First-principles data

formula & symmetry & method & result \\
\hline
Sr2ZrTaO6 & Fm-3m & MACE-MPA-0 (machine-learned potential) & unit cell volume 560.1 Å³; number of formula units Z 4 \\
CdHgSe2 & R3m & PET-OMAD-S (machine-learned potential) & conventional cell volume (hexagonal axes) 341.6 Å³; number of formula units Z 3; volume per atom 28.47 Å³ \\
MgTi3O4 & P-31m & r2SCAN+U & unit cell volume 171.7 Å³; number of formula units Z 2 \\
ZrTiZn4Al10 & P-1 & PBEsol & unit cell volume 258.5 Å³; number of formula units Z 1; volume per atom 16.15 Å³ \\
Ag2CuSn & Pm & r2SCAN+D3(BJ) & cell volume (Z = 2) 135.5 Å³; volume per atom 16.94 Å³ \\
Ge2Si & Imm2 & r²SCAN & unit cell volume 261.6 Å³; number of atoms in the cell 12; volume per atom 21.80 Å³ \\
Hf2NbO6 & P-3m1 & MACE-MPA-0 (machine-learned potential) & unit cell volume 97.19 Å³; number of atoms in the cell 9 \\
Co5Ge2 & P6_3cm & r²SCAN & volume of the conventional unit cell 489.7 Å³; number of formula units Z 6 \\
Be6BN4 & P-3m1 & r²SCAN & volume of the conventional unit cell (Z = 2) 151.4 Å³ \\
CoFe7B4 & Amm2 & PBEsol & cell volume (Z = 2) 205.9 Å³; volume per atom 8.578 Å³ \\
Sc4AuAg2In & R-3m & HSE06 & unit cell volume (hexagonal axes, 24 atoms) 493.8 Å³ \\
Ti2SnO6 & P-31m & AM05 & unit cell volume (9 atoms) 97.01 Å³ \\
zinc metagermanate & C2/c & r²SCAN & unit-cell volume (Z = 8) 447.2 Å³; volume per atom 11.18 Å³ \\
LaFeCN & P4/nmm & r2SCAN+rVV10 & unit cell volume (Z = 2) 96.66 Å³ \\
Ca2PtAu & P2_1/m & SevenNet-l3i5 (machine-learned potential) & unit-cell volume 195.4 Å³; number of formula units Z 2 \\
RbI2Br & P2_13 & r2SCAN+rVV10 & cell volume 660.2 Å³; number of formula units Z 4 \\
YAgNi & Imma & SG4 & unit-cell volume 212.2 Å³; number of formula units Z 4 \\
Ra2TiSi2O8 & P4bm & r²SCAN & unit cell volume 398.1 Å³; number of atoms in the cell 26; volume per atom 15.31 Å³ \\
chalcopyrite lithium indium telluride & - & r2SCAN+rVV10 & volume of the conventional unit cell 522.6 Å³; number of formula units Z 4 \\
awaruite (Ni3Fe) & - & PBE & cell volume V (4 atoms) 44.59 Å³; volume per atom 11.15 Å³ \\
Sc5O7 & C2/m & r²SCAN & conventional cell volume 262.3 Å³; number of formula units Z 2 \\
K2CdNpSe4 & P2/m & r2SCAN+rVV10 & volume of the conventional unit cell (Z = 1) 226.2 Å³ \\
SrYRh2 & Pmmn & PBEsol & unit cell volume 190.3 Å³; number of formula units Z 2 \\
AcAg2BS4 & I222 & SevenNet-0 (machine-learned potential) & unit cell volume 322.7 Å³; number of formula units Z 2 \\
Sr3CuZn3 & C2/m & r²SCAN & volume of the unit cell 767.2 Å³; number of formula units Z 4 \\
Al2S2Se & Imm2 & PET-OMAD-S (machine-learned potential) & unit cell volume (Z = 2) 221.8 Å³; volume per atom 22.18 Å³ \\
BaLaS2 & C2/m & PET-OMAD-S (machine-learned potential) & cell volume V (8 atoms) 219.4 Å³; volume per atom 27.43 Å³ \\
Ru4Ga & I4/m & PBEsol & unit cell volume (Z = 2) 135.1 Å³; volume per atom 13.51 Å³ \\
NaKInGaF6 & F-43m & M06-SX & unit cell volume 580.4 Å³; number of formula units Z 4 \\
AlBPN & P3m1 & PET-OMat-S (machine-learned potential) & unit cell volume (4 atoms) 46.60 Å³ \\
L21 Rh2MnSn & - & r2SCAN+D3 & volume of the conventional unit cell (Z = 4) 241.1 Å³ \\
RbZnAuTe2 & Cmme & HSE06 & unit-cell volume (Z = 4) 688.5 Å³; volume per atom 34.42 Å³ \\